Calculated properties

Within r2SCAN, Cd7Sn (P4/mmm, No. 123) is found to have a unit cell volume of 179.9 Å³ and a number of formula units Z of 1.

Au2In2Bi (P3m1, No. 156) was studied in r2SCAN, where its unit cell volume (10 atoms) equals 248.7 Å³.

Cu2VO5 (Pnnm, No. 58) was studied in HSE06, where its unit cell volume equals 428.2 Å³ and its number of formula units Z equals 4.

Within r2SCAN+U, NiTi(BO3)2 (R-3, No. 148) is found to have a unit cell volume (hexagonal axes, Z = 3) of 269.1 Å³.

Within r2SCAN, ZrWRe2 (Fm-3m, No. 225) is found to have a unit cell volume (16 atoms) of 261.9 Å³.

NbW3CN3 (Amm2) was studied in r2SCAN+SOC, where its unit cell volume equals 166.4 Å³, its number of formula units Z equals 2 and its volume per atom equals 10.40 Å³.

PtCuAl (Ama2, No. 40) was studied in r2SCAN, where its unit cell volume (Z = 4) equals 162.7 Å³ and its volume per atom equals 13.56 Å³.

Within PET-OMat-S (machine-learned potential), Ti2Ni (I4/mcm, No. 140) is found to have a unit cell volume (Z = 4) of 177.3 Å³.

Within r2SCAN, IrRhSi2 (P21/m, No. 11) is found to have a unit cell volume (Z = 2) of 111.3 Å³.

KNiSnO4 (C2) was studied in r2SCAN+U, where its unit cell volume equals 404.0 Å³ and its number of formula units Z equals 4.

Within r2SCAN+U, Sr2Co2O5 (Pm, No. 6) is found to have a unit cell volume (36 atoms) of 476.6 Å³.

Mo2CoSn (Pnma, No. 62) was studied in r2SCAN, where its unit cell volume (48 atoms) equals 775.7 Å³.

Within r2SCAN, KTa3InSb4 (P6/mmm, No. 191) is found to have a unit cell volume of 268.5 Å³ and a number of formula units Z of 1.

Na2FeAlO4 (Pc, No. 7) was studied in PBE, where its unit cell volume equals 215.0 Å³ and its number of atoms in the cell equals 16.

Within r2SCAN, CuGaSi2O6 (R3, No. 146) is found to have a unit cell volume (hexagonal axes) of 267.1 Å³, a number of formula units Z of 3 and a volume per atom of 8.902 Å³.

CaSi2 (P4332, No. 212) was studied in r2SCAN, where its unit cell volume (Z = 4) equals 256.8 Å³ and its volume per atom equals 21.40 Å³.

MnCo2 (P-3m1, No. 164) was studied in PW91, where its unit cell volume equals 31.28 Å³ and its number of atoms in the cell equals 3.

Y2TaReB8 (Pmc21, No. 26) was studied in r2SCAN, where its unit cell volume (24 atoms) equals 255.4 Å³ and its volume per atom equals 10.64 Å³.

Within r2SCAN, La3AlO (Pm-3m, No. 221) is found to have a unit cell volume of 127.8 Å³ and a number of atoms in the cell of 5.

Within r2SCAN, ErCuAs2 (P4/nmm, No. 129) is found to have a unit cell volume of 145.8 Å³ and a number of formula units Z of 2.

Li2O (Fm-3m, No. 225) was studied in rigid-ion Morse (force field), where its unit cell volume equals 98.82 Å³ and its number of atoms in the cell equals 12.

Within MACE-MPA-0 (machine-learned potential), Y4GeO8 (C2/m) is found to have a unit cell volume of 375.2 Å³, a number of atoms in the cell of 26 and a volume per atom of 14.43 Å³.

Within PET-OMat-S (machine-learned potential), InBP2 (R3m, No. 160) is found to have a unit cell volume (hexagonal axes, Z = 6) of 437.6 Å³.

CaAuInAl (C2/m) was studied in r2SCAN, where its unit cell volume equals 347.8 Å³ and its number of atoms in the cell equals 16.

W4Pt (R-3m, No. 166) was studied in PBEsol, where its unit cell volume (hexagonal axes) equals 235.0 Å³, its number of atoms in the cell equals 15 and its volume per atom equals 15.67 Å³.

Fe3PdPtNi (P3m1, No. 156) was studied in MACE-MPA-0 (machine-learned potential), where its unit cell volume equals 79.94 Å³, its number of atoms in the cell equals 6 and its volume per atom equals 13.32 Å³.

Within r2SCAN, ZrPdGa2 (Cmcm, No. 63) is found to have a unit cell volume (Z = 4) of 267.7 Å³.

ZrNbHg6 (Amm2, No. 38) was studied in r2SCAN, where its unit cell volume (48 atoms) equals 993.6 Å³.

Within PBE, Ni9In3C (P4/mmm, No. 123) is found to have a unit cell volume (Z = 1) of 163.4 Å³.

Within r2SCAN, AlHfO2(BO3) (C2/c, No. 15) is found to have a unit cell volume (Z = 8) of 613.1 Å³.

Sr4Te3Se (Pm-3m) was studied in PBEsol, where its unit cell volume equals 277.4 Å³ and its number of formula units Z equals 1.

Within LDA, Ag5Au3Sb4 (Pmm2, No. 25) is found to have a unit cell volume (Z = 1) of 232.2 Å³ and a volume per atom of 19.35 Å³.